Task: estimate the r2SCAN result for double perovskite Sr2InSbO6.
Answer: volume per atom 13.4 Å³ per atom

Task: estimate the r2SCAN result for FeU2S5 (space group C2/c) (at 300 K).
Answer: lattice thermal conductivity (κ_l) along [100] 2.2 W/m-K, κ_L,b 2.0 W/m-K and κ_ph ∥ c 2.7 W/m-K

Task: estimate the r2SCAN result for BaPt2Sn2 (space group C2/m, monoclinic).
Answer: average atomic basin volume of barium from Bader analysis 26.9 Å3, average atomic basin volume of platinum from Bader analysis 26.0 Å3 and average atomic basin volume of tin from Bader analysis 24.5 Å3

Q: What does r²SCAN+U give for Fe5Si3O12 (space group Cc, monoclinic)?
A: The C46 is -0.3 GPa.